DFT results

| compound | symmetry | functional | isochoric heat capacity (50 K) [J/(mol K)] | isochoric heat capacity (100 K) [J/(mol K)] | isochoric heat capacity (200 K) [J/(mol K)] | isochoric heat capacity (298 K) [J/(mol K)] | isochoric heat capacity (600 K) [J/(mol K)] | isochoric heat capacity (1000 K) [J/(mol K)] | experiment |
|---|---|---|---|---|---|---|---|---|---|
| YBiO3 | Pnma | r2SCAN | 24.0 | 53.5 | 90.0 | 105.5 | 119.5 | 122.5 | - |
| SnRbSe₂S | P1̄ | r²SCAN+rVV10 | 57.5 | 90.0 | 112.5 | 118.5 | 123.0 | 124.0 | - |
| CrInCoS₃ | P2₁/m | r2SCAN | 40.8 | 81.6 | 123.0 | 136.8 | 146.4 | 148.2 | - |
| GaCu₂BSe₄ | I4̄ | r2SCAN | 55.2 | 115.2 | 162.4 | 180.0 | 193.6 | 197.6 | - |
| CuWO4 | P-1 | r2SCAN | 19.2 | 48.0 | 88.2 | 110.4 | 136.2 | 144.6 | - |
| α-As₂Se₃ | - | r²SCAN+rVV10 | 49.5 | 86.0 | 111.5 | 118.5 | 123.0 | 124.0 | heat capacity = 123 J/(mol K) (300 K, crystalline) |
| Al₂SiO₄F₂ | Pnma | r2SCAN | 5.4 | 33.3 | 99.0 | 142.2 | 196.2 | 213.3 | heat capacity = 155 J/(mol K) (topaz, 295 K) |
| Ca₂CoB₂O₆ | C2/m | r²SCAN+U | 24 | 80 | 150 | 186 | 238 | 258 | - |
| Ti4GeSi3 | P21/m | r2SCAN | 16.8 | 72.0 | 144.0 | 171.2 | 192.0 | 196.8 | - |
| Cr₂MgO₆ | Amm2 | r²SCAN+U | 25.2 | 59.4 | 118.8 | 155.7 | 200.7 | 215.1 | - |
| Be₃Zn₄Si₃O₁₂S | P4̄3n | r2SCAN | 44 | 136 | 274 | 368 | 499 | 543 | - |
| CaSrN₂ | C2/m | r2SCAN | 16.0 | 43.6 | 74.0 | 84.8 | 94.4 | 97.6 | - |
| TlAcI | R-3m | r²SCAN+rVV10 | 50.4 | 66.9 | 72.6 | 73.8 | 74.7 | 74.7 | - |
| Gd4B4O11F2 | C2/c | r2SCAN | 57 | 145 | 269 | 344 | 454 | 494 | - |
| Sr4HfZr3O12 | P-1 | r2SCAN | 78 | 198 | 342 | 408 | 472 | 488 | - |
| YPS | Pnma | r2SCAN | 12.0 | 36.3 | 59.7 | 67.2 | 72.9 | 74.1 | - |